{"compound": "orthorhombic C2H5Li2NO6S", "space_group": "Pna2_1, no. 33", "method": "r2SCAN+rVV10", "occupation n_1s per H atom": 0.5, "barycentre of the filled part of the H 1s band referenced to the valence band edge Ev [eV]": -5.82, "occupation n_3p per S atom": 1.2, "barycentre of the filled part of the S 3p band referenced to the valence band edge Ev [eV]": -6.13}
{"compound": "Ca2IrPdZn", "space_group": "Imm2", "method": "r2SCAN", "energy of the highest-frequency phonon mode [meV]": 30}
{"compound": "orthorhombic Re1 Rh2", "space_group": "Cmcm, no. 63", "method": "SevenNet-0 (machine-learned potential)", "lowest zone-center optical phonon frequency (negative if imaginary) [cm-1]": 34.20}
{"compound": "Y2O3(110)/SrAs(10-10) interface", "method": "r2SCAN+rVV10 with HSE06 band edges", "VBM of the film relative to the substrate [eV]": -3.69, "CBM of the film relative to the substrate [eV]": 1.42}
{"compound": "rhombohedral Mg1 Mn1 Te2", "space_group": "R3m, no. 160", "method": "r2SCAN+rVV10", "hole effective mass in the ab plane [m_e]": 0.63, "mh* along c [m_e]": 20}
{"compound": "monoclinic CaGe2O5", "system": "electron carriers", "method": "HSE06 with spin–orbit coupling", "peak thermoelectric power factor per relaxation time at 300 K [×10¹⁰ W/(m K² s)]": 2.5, "peak thermoelectric power factor per relaxation time at 600 K [×10¹⁰ W/(m K² s)]": 6.8, "peak thermoelectric power factor per relaxation time at 900 K [×10¹⁰ W/(m K² s)]": 12}
{"compound": "Ni3AgAu2In6", "space_group": "R-3", "system": "+4.5% biaxial strain in the (0001) plane", "method": "r2SCAN", "mean density of states in a window of roughly ±0.4 eV centred on EF [states/eV per atom]": 0.471, "strain energy [meV/atom]": 34.64, "mean in-plane stress σ∥ (positive = tensile) [GPa]": 5.697}
{"compound": "cubic Ca1 Cu3 O4", "space_group": "Pm-3n, no. 223", "method": "r2SCAN+U", "maximum on-site magnetic moment [μ_B]": 0.59, "magnetisation μ0M [T]": 0.00, "ferromagnetic stabilization energy relative to the lowest competing magnetic order [meV per magnetic atom]": -73.8}
{"compound": "tetragonal Be1 Hg1 Se2", "space_group": "I-42d, no. 122", "system": "N atom occupying a Se lattice site, in the growth that favours it most", "method": "r2SCAN with HSE06 band edges", "remark": "further charges may be stable", "formation energy (EF = Eg/2) [eV]": 2.45}
{"compound": "rhombohedral C2 Mo1 V2", "space_group": "R-3m, no. 166", "method": "r2SCAN", "calculated density [g cm⁻³]": 6.874, "mean distance to the closest neighbouring atom [Å]": 2.033, "a [Å]": 2.987, "c lattice constant [Å]": 20.81, "average of the 6 shortest interatomic distances from the Mo site [Å]": 2.190}
{"compound": "monoclinic K1 Li1 S4 W1", "space_group": "P2_1/m, no. 11", "method": "r2SCAN+rVV10", "electron effective mass m* [m_e]": 1.30}
{"compound": "orthorhombic Ag1 Ni2 Pd1 Sn2", "space_group": "Cmmm, no. 65", "method": "PBEsol", "formation energy per atom [eV per atom]": -0.2}
{"compound": "cubic Ba3 Mg1 O1", "space_group": "Pm-3m, no. 221", "method": "r2SCAN", "a [Å]": 5.597, "calculated density [g cm⁻³]": 4.284, "mean distance to the closest neighbouring atom [Å]": 3.030, "average distance d_avg from Mg to the 12 nearest atoms [Å]": 3.958}
{"compound": "rhombohedral Ce1 Cl6 Li2 Na1", "space_group": "R3, no. 146", "method": "r2SCAN+U", "local magnetic moment on Ce [μ_B]": 0.99}
{"compound": "tetragonal C1 Si3", "space_group": "P-4m2, no. 115", "method": "r2SCAN", "percentage change in lattice constant a for a volume change of 1%": 0.36, "axial strain εc (%) at a volume strain of 1%": 0.28}
{"compound": "C7H6CdN4S2", "space_group": "P21/c", "method": "r2SCAN+rVV10", "occupation n_1s per H atom": 0.7, "barycentre of the filled part of the H 1s band referenced to the valence band edge Ev [eV]": -5.63, "occupation n_3p per S atom": 4.4, "barycentre of the filled part of the S 3p band referenced to the valence band edge Ev [eV]": -1.83}
{"compound": "malayaite (CaSnSiO5)", "method": "B3LYP", "calculated smallest direct band-gap energy Eg,dir [eV]": 5.49}
{"compound": "monoclinic F4 Mn1 Na1", "space_group": "P2_1/c, no. 14", "method": "r2SCAN with spin–orbit coupling", "magnetic anisotropy constant K [MJ/m³]": 0.44, "magnetic anisotropy energy (MAE) [meV per magnetic atom]": 0.21, "anisotropy field [T]": 1.8, "magnetic hardness parameter κ": 1.23, "theoretical maximum energy product [kJ/m³]": 73, "magnetic polarization J (spin only) [T]": 0.60}
{"compound": "cubic Ba2 O6 Ta1 Tl1", "space_group": "Fm-3m, no. 225", "method": "PET-OMat-S (machine-learned potential)", "lowest zone-center optical phonon frequency (negative if imaginary) [cm-1]": -90.40}
{"compound": "hexagonal K1 Na1 Se4 Yb2", "space_group": "P-6m2, no. 187", "system": "1 + 1 superlattice", "method": "PBEsol", "directional harmonic mean hole mass ⟨1/mh*⟩⁻¹ [m_e]": 0.448}
{"compound": "monoclinic O6 Ti8 Yb1(0 0 1)", "space_group": "C2/m, no. 12", "method": "r2SCAN", "specific surface energy [J/m2]": 1.1}
{"compound": "Mg2InSbO6", "space_group": "R3", "method": "r2SCAN", "shear modulus [GPa]": 88, "Young modulus [GPa]": 224}
{"compound": "β-Al1.25In0.25Ga0.5O3/β-Ga2O3 interface (substrate: β-Ga2O3(−201))", "method": "a dielectric-dependent hybrid with spin–orbit coupling", "CBM of the second layer relative to the first layer [eV]": -0.778, "calculated Eg(first layer) [eV]": 5.958, "calculated Eg(second layer) [eV]": 5.050}
{"compound": "B0.9Pr0.1O1.5/GaN heterojunction", "method": "r2SCAN with hybrid band edges", "remark": "a learned potential made the glass; this method failed a lab check: barrier for electrons; 4f levels left out", "conduction band offset (insulator minus the semiconductor) [eV]": 4.307}